{"formula": "Ca2MgPt4Ge3", "sg": "P-4m2", "xc": "MS-B86bl", "conventional cell volume [Å³]": 189.9, "number of formula units Z": 1}
{"formula": "GaHgSeI", "sg": "P3m1, No. 156", "xc": "PET-MAD-S 1.6+D3(BJ) (machine-learned potential)", "conventional cell volume [Å³]": 116.4, "number of formula units Z": 1}
{"formula": "Mo2NbC2", "sg": "R-3m, No. 166", "xc": "HSE", "conventional cell volume (hexagonal axes) [Å³]": 176.4, "number of formula units Z": 3, "volume per atom [Å³]": 11.76}
{"formula": "anatase HfO2", "xc": "GGA-PBE", "conventional cell volume (12 atoms) [Å³]": 171.6, "volume per atom [Å³]": 14.30}
{"formula": "CuNiMo", "sg": "P3m1, No. 156", "xc": "PET-OMat-S (machine-learned potential)", "conventional cell volume [Å³]": 39.11, "number of atoms in the cell": 3}
{"formula": "In5Al2P4As3", "sg": "R3m", "xc": "r²SCAN", "conventional cell volume (hexagonal axes, 42 atoms) [Å³]": 1062}
{"formula": "Ti2C", "sg": "R-3m, No. 166", "xc": "GFN1-xTB (tight binding)", "conventional cell volume (hexagonal axes, Z = 3) [Å³]": 114.4}
{"formula": "Ga4PAs3", "sg": "Amm2", "xc": "GGA-PBEsol", "conventional cell volume (16 atoms) [Å³]": 351.9}
{"formula": "diamond cubic Sn", "xc": "r²SCAN", "conventional cell volume (8 atoms) [Å³]": 283.8, "volume per atom [Å³]": 35.47}
{"formula": "Mg2AsI", "sg": "R3m, No. 160", "xc": "GGA-PBE", "conventional cell volume (hexagonal axes) [Å³]": 396.8, "number of atoms in the cell": 12}
{"formula": "Al3Ni4Ta", "sg": "Im-3m, No. 229", "xc": "r²SCAN", "conventional cell volume [Å³]": 201.0, "number of formula units Z": 2}
{"formula": "IrBa2O5", "sg": "Pnma, No. 62", "xc": "r²SCAN", "conventional cell volume (32 atoms) [Å³]": 482.6}
{"formula": "CoGe2I6", "sg": "C2/m, No. 12", "xc": "rVV10", "conventional cell volume (18 atoms) [Å³]": 626.8}
{"formula": "GaRhSc", "sg": "P-6m2, No. 187", "xc": "GGA-PBEsol", "conventional cell volume (Z = 1) [Å³]": 48.93}
{"formula": "Al3BP3Sb", "sg": "P3m1", "xc": "OFR2", "conventional cell volume (Z = 1) [Å³]": 160.6, "volume per atom [Å³]": 20.07}
{"formula": "PaOs3", "sg": "Pm-3m", "xc": "r²SCAN+rVV10", "conventional cell volume (Z = 1) [Å³]": 65.96}
{"formula": "SrAl2S4", "sg": "Fddd", "xc": "r²SCAN", "conventional cell volume (Z = 32) [Å³]": 5264}
{"formula": "chalcopyrite GaCuTe2", "xc": "AM05", "conventional cell volume [Å³]": 444.0, "number of formula units Z": 4}
{"formula": "Ca3Sn2Si4O14", "sg": "C2/c", "xc": "r²SCAN", "conventional cell volume (92 atoms) [Å³]": 1199}
{"formula": "C10H16N2O8Pd", "sg": "P1, No. 1", "xc": "r²SCAN+rVV10", "conventional cell volume [Å³]": 305.6, "number of formula units Z": 1}
{"formula": "zincblende GaN", "xc": "MS-B86bl", "conventional cell volume [Å³]": 91.63, "number of atoms in the cell": 8}
{"formula": "Sr4ZnCdBi4", "sg": "Cm", "xc": "r²SCAN", "conventional cell volume [Å³]": 698.6, "number of atoms in the cell": 20}
{"formula": "KOH", "sg": "P2_1/c, No. 14", "xc": "revTPSS", "conventional cell volume [Å³]": 168.5, "number of atoms in the cell": 12}
{"formula": "V2CuO6", "sg": "P2_1/c, No. 14", "xc": "r²SCAN+U", "conventional cell volume [Å³]": 209.2, "number of formula units Z": 2}
{"formula": "Zn2CaP2", "sg": "P-3m1, No. 164", "xc": "LAK", "conventional cell volume (Z = 1) [Å³]": 97.80}
{"formula": "In3CuCa", "sg": "Pmma, No. 51", "xc": "r²SCAN+rVV10", "conventional cell volume [Å³]": 445.6, "number of formula units Z": 4}
{"formula": "Bi2ZnCaBa", "sg": "Cmc2_1, No. 36", "xc": "HISS", "conventional cell volume (Z = 4) [Å³]": 667.0}
{"formula": "RuLiCl6", "sg": "C2/m, No. 12", "xc": "r²SCAN+rVV10", "conventional cell volume (Z = 2) [Å³]": 359.7, "volume per atom [Å³]": 22.48}
{"formula": "InTlRb2Te2", "sg": "Pm, No. 6", "xc": "GGA-PBEsol", "conventional cell volume (Z = 2) [Å³]": 486.0}
{"formula": "Sn8CdZnCu6La4", "sg": "I-42m, No. 121", "xc": "WC", "conventional cell volume [Å³]": 863.5, "number of formula units Z": 2}
{"formula": "BiPbNaBr6", "sg": "P-31c, No. 163", "xc": "r²SCAN+rVV10", "conventional cell volume (Z = 2) [Å³]": 607.9}
{"formula": "Bi2PCl2I", "sg": "Pmn2_1, No. 31", "xc": "SevenNet-l3i5+D3(BJ) (machine-learned potential)", "conventional cell volume [Å³]": 368.4, "number of formula units Z": 2}